BiNbO4 (space group P2/c) was studied in HSE, where its total (electronic + ionic) dielectric constant equals 76.0. When BiNbO4 (phase not stated) is measured, the static permittivity is 43 (ceramic, at microwave frequency). Within GGA-PBEsol, KMgAs (space group P4/nmm) is found to have a CBM effective mass of 0.14 m_0. Within GGA-PBEsol, Li2RhGa (space group F-43m) (remark: without LO-TO splitting) is found to have a highest phonon wavenumber at q = 0 (without LO–TO splitting) of 444 cm-1. Mg2HgSeTe2 (space group P3m1) was studied in WC, where its harmonic average of the effective mass of holes over crystal directions equals 0.196 m_0, its Hill shear modulus equals 12.23 GPa, its Young's modulus (Voigt–Reuss–Hill average) equals 33.41 GPa, its C11 equals 65.25 GPa and its C12 equals 34.34 GPa.